With r2SCAN, we obtain for monoclinic CuFeF6 [P2_1/c] a mass density of 4.07 g/cm3 and an atomization energy per atom of 3.87 eV/atom. With PBE, we obtain for hexagonal YFe2 [P6_3/mmc] a mass density of 6.87 g/cm3, a ΔE vs. competing phases of 21 meV atom⁻¹, an atomization energy per atom of 4.72 eV/atom and a total DOS at the Fermi energy of 1.17 per eV per atom. Calculations on cubic Cs2AgLuI6 [Fm-3m] with r²SCAN+rVV10 yield a mass density of 5.20 g/cm3 and an atomization energy per atom of 3.20 eV/atom. With r²SCAN+rVV10, we obtain for tetragonal KZnN [P4/nmm] a mass density of 4.32 g/cm3, a ΔE vs. competing phases of 146 meV atom⁻¹ and an atomization energy per atom of 2.48 eV/atom. Calculations on YCuTe2 [R-3m] with r2SCAN yield a mass density of 6.33 g/cm3 and an atomization energy per atom of 4.02 eV/atom. Calculations on rhombohedral KAuF6 [R-3m] with r²SCAN+rVV10 yield a mass density of 5.02 g/cm3, a ΔE vs. competing phases of 10 meV atom⁻¹ and an atomization energy per atom of 2.97 eV/atom. Calculations on CsInTe2 [C2/c] with r2SCAN yield a mass density of 4.59 g/cm3, a ΔE vs. competing phases of 32 meV atom⁻¹ and an atomization energy per atom of 2.81 eV/atom. With r2SCAN, we obtain for hexagonal La2Ir2I [P-6m2] a mass density of 9.03 g/cm3, an atomization energy per atom of 5.80 eV/atom and a total DOS at the Fermi energy of 0.76 per eV per atom. Calculations on rhombohedral Mg2(OH)3Br [R-3m] with PBE yield a mass density of 2.76 g/cm3, a ΔE vs. competing phases of -41 meV atom⁻¹ and an atomization energy per atom of 4.01 eV/atom. Calculations on trigonal AuSbTe [P3m1] with r²SCAN+rVV10 yield a mass density of 9.79 g/cm3, an atomization energy per atom of 3.12 eV/atom and a total DOS at the Fermi energy of 0.37 per eV per atom. Calculations on trigonal BaSn2 [P-3m1] with r2SCAN yield a mass density of 5.77 g/cm3, a ΔE vs. competing phases of -51 meV atom⁻¹, an atomization energy per atom of 3.55 eV/atom and a total DOS at the Fermi energy of 0.04 per eV per atom. With r²SCAN+rVV10, we obtain for monoclinic TlP6I [C2] a mass density of 4.21 g/cm3 and an atomization energy per atom of 3.28 eV/atom. With r²SCAN+U+rVV10, we obtain for rhombohedral Gd2MgMnO6 [R-3] a mass density of 7.45 g/cm3 and a ΔE vs. competing phases of 30 meV atom⁻¹. With PBE, we obtain for rhombohedral CuAlF6 [R32] a mass density of 3.57 g/cm3, a ΔE vs. competing phases of 35 meV atom⁻¹, an atomization energy per atom of 4.13 eV/atom and a total DOS at the Fermi energy of 0.09 per eV per atom. Calculations on rhombohedral NaSnSb [R-3m] with r2SCAN yield a mass density of 4.56 g/cm3, a ΔE vs. competing phases of -19 meV atom⁻¹ and an atomization energy per atom of 2.60 eV/atom. With PBE, we obtain for orthorhombic NaCaAu2 [Cmcm] a mass density of 7.94 g/cm3, a ΔE vs. competing phases of 38 meV atom⁻¹, an atomization energy per atom of 2.82 eV/atom and a total DOS at the Fermi energy of 0.34 per eV per atom. With r2SCAN, we obtain for K8Na2S5 [I4/m] a mass density of 1.82 g/cm3, a ΔE vs. competing phases of 33 meV atom⁻¹ and an atomization energy per atom of 2.82 eV/atom. With r2SCAN, we obtain for orthorhombic Rb2Na2Li2Te5 [Imm2] a mass density of 3.98 g/cm3, a ΔE vs. competing phases of 64 meV atom⁻¹ and an atomization energy per atom of 2.63 eV/atom. Calculations on monoclinic Na3Cu4Se4 [C2/m] with r²SCAN+rVV10 yield a mass density of 5.01 g/cm3, a ΔE vs. competing phases of -34 meV atom⁻¹, an atomization energy per atom of 3.47 eV/atom and a total DOS at the Fermi energy of 0.30 per eV per atom. Calculations on tetragonal RuCoAl2 [P4/mmm] with PBEsol yield a mass density of 7.221 g/cm3, an average distance from each atom to its closest neighbor of 2.519 angstrom, a lattice constant a of 4.089 angstrom, a lattice parameter c of 2.943 angstrom and a Co-site bond length averaged over the 8 nearest neighbours of 2.519 angstrom. With r²SCAN+rVV10, we obtain for 2H-LiNbSe2 a mass density of 5.95 g/cm3 and an atomization energy per atom of 4.70 eV/atom. Calculations on hexagonal UPdAs [P6_3/mmc] with r2SCAN yield a mass density of 10.97 g/cm3, a ΔE vs. competing phases of 14 meV atom⁻¹, an atomization energy per atom of 5.04 eV/atom and a total DOS at the Fermi energy of 0.12 per eV per atom. Calculations on Ir2CoSi [Pnma] with r2SCAN yield a mass density of 14.95 g/cm3, a ΔE vs. competing phases of 83 meV atom⁻¹, an atomization energy per atom of 6.25 eV/atom and a total DOS at the Fermi energy of 0.35 per eV per atom. Calculations on trigonal Li2PtF6 [P-31m] with r2SCAN yield a mass density of 5.77 g/cm3 and an atomization energy per atom of 3.91 eV/atom. When Li2PtF6 (Na2SnF6 type, P21/c) is measured, the density is 5.33 g/cm³ (direct density measurement).